Computed values

Compound; Symmetry; System; Method; Remark; Result
V5RuGa2; P-4m2, No. 115; -; HSE; -; formation energy -0.40 eV/atom
CdI2-type SnSe2; -; +4.5% uniaxial strain along [11-20]; DFT-LDA; -; "energy relative to the unstrained cell 12.79 meV/atom; uniaxial stress, positive in tension 3.414 GPa"
Sc4Al3GaO12; P-1, No. 2; -; MACE-MPA-0 (machine-learned potential); -; volume 9.8 Å³/atom
Sr2IrInC; P4/mmm, No. 123; -; r²SCAN; -; formation energy -0.30 eV/atom
Ca2Mo3O8; P63mc, No. 186; -; r²SCAN+U; -; distance to the next valence band of its spin 0.00 eV
RbLi2AsSe4; I-42m, No. 121; -; r²SCAN+rVV10; -; "electrons per atom (filled shells, Rb 4p) 6.0; band centre from the valence band top (filled shells, Rb 4p) -9.76 eV; electrons per atom (filled shells, As 4s) 1.5; band centre from the valence band top (filled shells, As 4s) -12.16 eV; electrons per atom (filled shells, As 4p) 2.8; electrons per atom (filled shells, Se 4p) 4.8"
Cu5Be5Zn2; P4mm, No. 99; -; r²SCAN, from the optical spectrum; -; plasma energy of the free electrons 8.53 eV
ZnPd2AuO6; Cmmm, No. 65; -; r²SCAN; -; density 8.31 g/cm³
Mg6Zn7InTe7Se7; R3, No. 146; (10-11) slab; r²SCAN; may be polar; surface energy 0.44 J/m2
LaYPd4In2; P-6m2; -; r²SCAN; -; "field gradient Vzz (La) -9.04 ×10²¹ V/m²; field gradient's asymmetry (La) 0.00; quadrupole coupling size (La) 45.0 MHz; highest NQR line (La) 9.65 MHz; field gradient Vzz (Y) -4.48 ×10²¹ V/m²; field gradient's asymmetry (Y) 0.00"
HfNi2Rh; P4/mmm, No. 123; -; r²SCAN; -; "elastic constant (C11) 317 GPa; elastic constant (C12) 175 GPa; elastic constant (C13) 150 GPa; elastic constant (C33) 282 GPa; elastic constant (C44) 132 GPa; elastic constant (C66) 125 GPa"
In2GaTe2Se; Imm2, No. 44; (100) slab, 6.3 Å film; r²SCAN; -; "mean distance to the nearest neighbour 2.830 Å; distance between the film's outermost nuclei 5.111 Å; shortest distance between two atoms 2.464 Å"